Formula  Symmetry  Case  Functional  Remark  Result
C26H20N2O2S4  P-1  -  r²SCAN+rVV10  -  distance to the convex hull 166 meV atom⁻¹; cohesive energy of the solid 5.17 eV per atom; calculated density 1.58 g cm⁻³
orthorhombic Ca$_{2}$BiVO$_{6}$  #36  Bi on the Ca site ($\mathrm{Bi_{Ca}}$), in the growth that favours it most  r²SCAN with HSE06 band edges  -  midgap formation energy 0.30 eV
Ge3C5  P1  -  LDA  -  density of electronic states g(E) within roughly 0.2 eV on either side of the Fermi level 0.058 states/eV per atom
La2NiPtO6  P21/c  -  r²SCAN+U  -  magnitude of C$_{Q}$(Ni) 2.52 MHz; maximum nickel nuclear quadrupole resonance (NQR) frequency 1.31 MHz
triclinic PuH$_{2}$Cl$_{8}$  #2  -  r²SCAN+rVV10 shifted to the HSE06 gap  -  refractive index extrapolated to infinite wavelength 2.17; electronic dielectric constant 4.72; RI at 589 nm 2.55; optical anisotropy Δn in the long-wavelength limit 0.109; Δn(589 nm) 0.652; direct optical absorption onset E$_{onset}$ at 1 μm⁻¹ 1.70 eV
CaYON  P4/mmm  -  r2SCAN  -  static k value 42.1
monoclinic V$_{12}$O$_{19}$  #3  -  r2SCAN  -  largest local moment 1.46 μB; magnetization 0.32 T; absolute spin polarisation at the Fermi level 36 %; E(lowest non-FM order) − E(FM) -5 meV per magnetic atom
triclinic C$_{8}$H$_{10}$BaN$_{4}$O$_{8}$  #2  -  r²SCAN+rVV10  -  shear modulus of elasticity 12.8 GPa; Young modulus 34.2 GPa; lateral contraction ratio ν 0.34; calculated density 2.40 g cm⁻³; K 29.1 GPa; elastic anisotropy index Aᵁ 9.9
hexagonal V$_{2}$PdN  #194  -  r²SCAN+DMFT at 600 K with a fixed double counting, paramagnetic  -  PM-state E$_{gap}$ (DMFT) 0.0 eV; DFT+DMFT mass enhancement factor 1.22; DMFT Sommerfeld coefficient per mole of formula units 6.9 mJ/(mol K²); max. local √⟨m_z²⟩ (DMFT) 1.80 μB; largest long-time local moment (z component, paramagnetic DMFT) 0.14 μB
2H-WSeS  #186  interstitial H ($\mathrm{H_{i}}$)  the study of a defect in HSE06 (with r²SCAN+rVV10's lattice and size correction)  -  HSE06 donor charge transition level below the conduction band minimum 0.37 eV; HSE06 acceptor ionisation energy of the defect, measured from the top of the valence band 1.36 eV; HSE06 trap depth of the deepest defect level, relative to the nearest band edge 0.37 eV; E$_{f}$(H_i⁺, E$_{F}$ = E$_{VBM}$) from HSE06 referenced to H$_{2}$(g) 1.34 eV
P42/mnm TaO2(100) on Pnma LaBO3(100), fit 4  -  -  r²SCAN+rVV10  -  shortest nearest-neighbour distance across the interface 2.08 Å; interface dipole Δ 1.62 eV
orthorhombic Zr$_{5}$Sn$_{2}$Ge$_{2}$  #64  -  r2SCAN  -  zirconium 4d density of states at the Fermi energy per eV per zirconium atom 0.92; tin 5s density of states at the Fermi energy per eV per tin atom 0.015; tin 5p density of states at the Fermi energy per eV per tin atom 0.22; germanium 4s density of states at the Fermi energy per eV per germanium atom 0.009; germanium 4p density of states at the Fermi energy per eV per germanium atom 0.094
rhombohedral ordered Al$_{0.5}$In$_{1.5}$O$_{3}$  #146  -  SevenNet-0 (machine-learned potential)  -  elastic stiffness c44 59.83 GPa; ν$_{H}$ 0.323; isotropic aggregate V$_{P}$ 6.167 km s⁻¹; transverse sound velocity v$_{t}$ of the polycrystalline aggregate 3.151 km s⁻¹; θ$_{D}$ from elastic constants 459.0 K
MgIn11  P4/mmm  -  r2SCAN  -  imaginary part of the interband dielectric function at 0.5 eV 181; imaginary part of the interband dielectric function at 0.75 eV 84; imaginary part of the interband dielectric function at 1 eV 67; imaginary part of the interband dielectric function at 1.25 eV 44; imaginary part of the interband dielectric function at 1.5 eV 34; imaginary part of the interband dielectric function at 2 eV 14
rhombohedral ordered Mg$_{0.25}$Cd$_{0.75}$Te  #160  -  PBEsol  -  direction-averaged hole mass m$_{h}$ (harmonic mean) 0.201 mₑ
glassy (Ga$_{2}$O$_{3}$)$_{0.305}$(Ta$_{2}$O$_{5}$)$_{0.258}$(HfO$_{2}$)$_{0.438}$  -  -  r²SCAN+rVV10  a learned potential made the glass; this method failed its lab check; its conductivities tend to be low  Allen–Feldman κ at 100 K 0.384 W/m-K; Allen–Feldman κ at 150 K 0.515 W/m-K; Allen–Feldman κ at 200 K 0.612 W/m-K; Allen–Feldman κ at 250 K 0.683 W/m-K; Allen–Feldman κ at 400 K 0.803 W/m-K; Allen–Feldman κ at 500 K 0.843 W/m-K
hexagonal Zr$_{3}$RhIr$_{2}$Zn$_{3}$  #189  -  r2SCAN  -  V/N 16.7 Å^3/atom
Fm-3m ScSb(100) on I-42d AgAlSe2(110)  -  -  r²SCAN+rVV10  this method failed a lab check: work of separation  work of separation 0.779 J m-2
monoclinic Na$_{2}$Pb$_{3}$PaSe$_{6}$  #12  -  r²SCAN+rVV10  -  VB1–VB2 splitting in the spin channel of the VBM 1.11 eV; energy offset to the valence-band maximum of the other spin channel 1.02 eV
tetragonal Zr$_{3}$Se$_{2}$  #139  -  r²SCAN+rVV10  -  stiffness matrix element C$_{11}$ 190 GPa; stiffness matrix element C$_{12}$ 106 GPa; stiffness matrix element C$_{13}$ 36.8 GPa; stiffness matrix element C$_{33}$ 57.6 GPa; stiffness matrix element C$_{44}$ 44.1 GPa; stiffness matrix element C$_{66}$ 121 GPa
triclinic Na$_{2}$Pd(SeO$_{4}$)$_{2}$  #2  electrons  r²SCAN + SOC  The electrons are so heavy that they may hop rather than move in bands, which the calculation assumes  thermoelectric power (TEP) at 900 K with doping of 1e+18 per cubic centimetre -806 μV/K; thermoelectric power (TEP) at 900 K with doping of 1e+19 per cubic centimetre -607 μV/K; thermoelectric power (TEP) at 900 K with doping of 1e+20 per cubic centimetre -408 μV/K; thermoelectric power (TEP) at 900 K with doping of 1e+21 per cubic centimetre -205 μV/K
rhombohedral NbSe$_{2}$H  #160  -  HSE06+D3(BJ)  -  formation enthalpy -0.91 eV per atom
trigonal RbLiGeF$_{6}$  #149  on the lattice of CsLiGeF6  RS-DDH  -  calculated band-gap energy 12.08 eV
Mg6Ni2Ag  Immm  -  r2SCAN  -  formation enthalpy -0.11 eV per atom